DFT results

formula & space group & theory & cell volume V [Å³] & number of formula units Z \\
\hline
K$_2$CuIrH$_6$ & P-3m1, trigonal & hybrid DFT (HSE06) & 142.1 & 1 \\